Computed values

DFT (r2SCAN) run on monoclinic lanthanum iridium germanide (La4IrGe) (P2_1/m, #11) finished: total m_s (with SOC) = 0.68 μB per formula unit
r2SCAN+rVV10 run on orthorhombic yttrium nickel antimonide (Y5NiSb2) (Pnma, #62) finished: total m_s (with SOC) = 1.12 μB per formula unit
DFT (r2SCAN) run on hollandite-type KIr4O8 (I4/m, #87) finished: total m_s (with SOC) = 1.48 μB per formula unit
DFT (r2SCAN) run on tetragonal intermetallic Ti5Ru4Ir (P4/mmm, #123) finished: total m_s (with SOC) = 0.00 μB per formula unit
r2SCAN+rVV10 run on tetragonal scandium telluride (Sc5Te4) (I4/m, #87) finished: total m_s (with SOC) = 4.49 μB per formula unit
DFT (r2SCAN) run on tetragonal intermetallic Y5Mg4Hf (P4/mmm, #123) finished: total m_s (with SOC) = 0.76 μB per formula unit
DFT (r2SCAN) run on orthorhombic intermetallic Sr3Ir3Zn (Cmcm, #63) finished: total m_s (with SOC) = 0.00 μB per formula unit
DFT (r2SCAN) run on Fe5Sb4 (Imm2) finished: total m_s (with SOC) = 11.84 μB per formula unit
DFT (r2SCAN) run on La2YPt (Pnma) finished: total m_s (with SOC) = 0.45 μB per formula unit
DFT (r2SCAN) run on tetragonal calcium aluminum antimonide (Ca5Al2Sb) (I4/mcm, #140) finished: total m_s (with SOC) = 1.84 μB per formula unit
DFT (r2SCAN) run on hexagonal strontium plutonium oxide (Sr5Pu3O12) (P-62m, #189) finished: total m_s (with SOC) = 9.53 μB per formula unit
DFT (r2SCAN) run on HfTa2Ru3 (P4/mmm) finished: total m_s (with SOC) = 0.92 μB per formula unit
DFT (r2SCAN) run on orthorhombic intermetallic La4AuZn (Pnma, #62) finished: total m_s (with SOC) = 0.49 μB per formula unit
DFT (r2SCAN) run on tetragonal intermetallic Ti5TaSn2 (P-4m2, #115) finished: total m_s (with SOC) = 4.66 μB per formula unit
DFT (r2SCAN) run on tetragonal F8 Fr3 Po1 (I-42m, #121) finished: total m_s (with SOC) = 0.99 μB per formula unit
DFT (r2SCAN) run on tetragonal Br2 Cu3 O4 Ra2 (I4/mmm, #139) finished: total m_s (with SOC) = 0.89 μB per formula unit
DFT (r2SCAN) run on rhombohedral intermetallic ZrWAl (R-3m, #166) finished: total m_s (with SOC) = 0.26 μB per formula unit
DFT (r2SCAN) run on Ba3SrPt3 (R-3) finished: total m_s (with SOC) = 0.21 μB per formula unit
DFT (r2SCAN) run on tetragonal scandium telluride (Sc5Te) (P4/mmm, #123) finished: total m_s (with SOC) = 0.54 μB per formula unit
DFT (r2SCAN) run on rhombohedral sodium scandium iridium oxide (Na3Sc3IrO8) (R-3m, #166) finished: total m_s (with SOC) = 0.61 μB per formula unit